Computed values

r2SCAN predicts that Zr5Bi (space group P-62m) has a unit-cell volume (6 atoms) of 140.5 Å³ and a volume per atom of 23.41 Å³. r2SCAN predicts that Sc3Ti4Ge2N10 (space group P-3m1) has a unit cell volume (Z = 1) of 203.7 Å³. PET-OMat-S (machine-learned potential) predicts that Ti2Cd (space group I4/mmm) has a volume of the conventional unit cell of 110.8 Å³ and a number of atoms in the cell of 6. revPBE gives K4ZnAs2 (space group R-3m) a cell volume (hexagonal axes, 21 atoms) of 803.4 Å³. mBEEF predicts that K2NaP (space group F-43m) has a conventional cell volume of 434.7 Å³ and a number of formula units Z of 4. SevenNet-0 (machine-learned potential) predicts that infinite-layer LaNiO2 has a unit cell volume (Z = 1) of 53.62 Å³ and a volume per atom of 13.40 Å³. EAM (force field) predicts that Fe5Co3Ni2 (space group C2/m) has a cell volume (Z = 2) of 228.7 Å³. SevenNet-0 (machine-learned potential) predicts that MnP-type palladium monosilicide (remark: doubtful: it relaxed to a cell whose proportions differ from the given one's by over 8%) has a unit cell volume of 118.5 Å³ and a number of formula units Z of 4. r2SCAN predicts that Ba3Al2P4 (space group Pnma) has a cell volume V (36 atoms) of 986.8 Å³ and a volume per atom of 27.41 Å³. r2SCAN gives LaScGe (space group P4/nmm) a conventional cell volume (Z = 2) of 155.8 Å³ and a volume per atom of 25.96 Å³. HSE06 gives manganese(II) tellurite (MnTeO3) (space group Pnma) a conventional cell volume of 261.0 Å³ and a number of formula units Z of 4. r2SCAN predicts that Pd3Pt3Pb14 (space group R3m) has a volume of the conventional unit cell (hexagonal axes) of 1524 Å³, a number of atoms in the cell of 60 and a volume per atom of 25.41 Å³. r2SCAN predicts that C15 TaV2 (space group Fd-3m) has a unit cell volume (Z = 8) of 357.8 Å³. revPBE+D3 gives MgCu2-type ScNi2 a unit cell volume (Z = 8) of 313.0 Å³. TM gives PtPd5As (space group P4/mmm) a volume of the conventional unit cell (7 atoms) of 107.7 Å³ and a volume per atom of 15.39 Å³. PBEsol gives V2Pt3 (space group Cmcm) a unit cell volume (Z = 4) of 281.4 Å³.